{"compound": "rhombohedral ordered Mg0.8Hg0.2S", "space_group": "R3m, No. 160", "system": "Hg-on-S antisite defect, Wyckoff position 3a (0, 0, 0.95)", "method": "r2SCAN with HSE06 band edges", "remark": "further charges may be stable", "zero phonon line (electron capture at charge +1) [eV]": 1.37, "relaxation energy (electron capture at charge +1) [eV]": 0.58, "mean phonon energy (electron capture at charge +1) [meV]": 23, "classical barrier to nonradiative capture (electron capture at charge +1) [eV]": 0.27, "emission peak if radiative (electron capture at charge +1) [eV]": 0.79, "emission width at 300 K (electron capture at charge +1) [eV]": 0.42}
{"compound": "orthorhombic PdSrP2O7", "space_group": "Imma, No. 74", "method": "r2SCAN", "remark": "has imaginary modes; without LO-TO splitting", "highest zone-center phonon frequency [cm⁻¹]": 1237}
{"compound": "tetragonal Ta4HfN4", "space_group": "I4/m, No. 87", "system": "using the HfZr4N4 cell parameters", "method": "PBEsol", "computed band gap [eV]": 0.00}
{"compound": "TaP", "space_group": "I41md", "system": "Sc substituting for Ta, 1 in 18", "method": "r2SCAN", "lattice constant a [Å]": 3.333, "lattice constant c [Å]": 11.43, "mean distance from the doped site to its 6 nearest neighbours [Å]": 2.572, "change in volume per atom [%]": 0.701}
{"compound": "monoclinic Mn2NbTi6", "space_group": "C2/m, No. 12", "method": "r2SCAN", "electrons per atom (filled shells, Ti 3d)": 2.9, "band centre from the Fermi level (filled shells, Ti 3d) [eV]": -1.47, "electrons per atom (filled shells, Nb 4d)": 4.4, "band centre from the Fermi level (filled shells, Nb 4d) [eV]": -2.11, "electrons per atom (filled shells, Mn 3d)": 6.0, "band centre from the Fermi level (filled shells, Mn 3d) [eV]": -1.57}
{"compound": "tetragonal ordered Ta0.1Nb0.9", "space_group": "P4/mmm, No. 123", "method": "r2SCAN", "reflectance (450 nm) [%]": 57, "reflectance (550 nm) [%]": 52, "reflectance (633 nm) [%]": 53, "reflectance (650 nm) [%]": 54}
{"compound": "monoclinic Ni(NH3)2C2O4", "space_group": "C2/c, No. 15", "method": "r2SCAN+U+rVV10", "field gradient Vzz (Ni) [×10²¹ V/m²]": 2.79, "field gradient's asymmetry (Ni)": 0.18, "quadrupole coupling size (Ni) [MHz]": 10.9, "highest NQR line (Ni) [MHz]": 5.49, "field gradient Vzz (C) [×10²¹ V/m²]": 3.64, "field gradient's asymmetry (C)": 0.27}
{"compound": "triclinic C12H28Cs2MgN12O22", "space_group": "P-1, No. 2", "method": "r2SCAN+rVV10 shifted to the HSE06 gap", "refractive index at long wavelengths": 1.63, "electronic permittivity": 2.65, "refractive index at 589 nm": 1.65, "birefringence at long wavelengths": 0.267, "birefringence at 589 nm": 0.287, "Abbe number": 44}
{"compound": "cubic AlCo7", "space_group": "Im-3m, No. 229", "method": "r2SCAN", "shear modulus [GPa]": 106, "Young's modulus [GPa]": 269}
{"compound": "ordered Hf0.5Zr0.5O2", "space_group": "P-4m2, No. 115", "system": "T/K = 300", "method": "r2SCAN", "lattice thermal conductivity (a) [W/(m K)]": 3.8, "lattice thermal conductivity (b) [W/(m K)]": 3.8, "lattice thermal conductivity (c) [W/(m K)]": 3.0}
{"compound": "orthorhombic CuHo2KSe4", "space_group": "Cmcm, No. 63", "method": "r2SCAN+rVV10", "quadrupole coupling size (Cu) [MHz]": 14.0, "highest NQR line (Cu) [MHz]": 7.83}
{"compound": "wurtz-stannite CdAg2GeS4", "system": "neutral Ag vacancy, Ag-rich conditions", "method": "r2SCAN", "unrelaxed formation energy [eV]": 1.14}
{"compound": "Sb(0001) [R-3m]/CdP2(100) [Pna21] interface", "method": "r2SCAN+rVV10", "shortest distance across [Å]": 2.86, "interface dipole [eV]": 0.12}
{"compound": "tetragonal Y3Si6N11", "space_group": "P4bm, No. 100", "system": "p-type carriers", "method": "HSE06 + SOC", "highest power factor over relaxation time (300 K) [×10¹⁰ W/(m K² s)]": 6.7, "highest power factor over relaxation time (600 K) [×10¹⁰ W/(m K² s)]": 14, "highest power factor over relaxation time (900 K) [×10¹⁰ W/(m K² s)]": 18}
{"compound": "monoclinic Ta3LaO9", "space_group": "C2/m, No. 12", "system": "La vacancy", "method": "r2SCAN with HSE06 band edges", "unpaired electrons (charge +1)": 0.00, "unpaired electrons (charge -1)": 0.00, "unpaired electrons (charge -2)": 1, "unpaired electrons (charge -3)": 0.00}
{"compound": "orthorhombic Al2InP3", "space_group": "Imm2, No. 44", "system": "at 2 gigapascals", "method": "r2SCAN", "lowest optical phonon at the zone centre (negative if imaginary) [cm⁻¹]": 94.35, "mean lattice thermal conductivity at 300 K [W/(m K)]": 35.09, "mean lattice thermal conductivity at 300 K with a single isotope of each element [W/(m K)]": 35.17}